Computed values

When ordered BaZr0.75Ti0.25O3 (I4mm, tetragonal) is calculated with HSE, the computed energy band gap is 4.15 eV.
We ran r²SCAN on ScZrNiRu (Pmmm, orthorhombic) and found that its shear elastic modulus is 60.0 GPa, its E-modulus is 159 GPa, its Poisson's ratio is 0.33, its mass per unit volume is 7.47 g/cm^3, its B is 152 GPa and its universal anisotropic index is 0.09.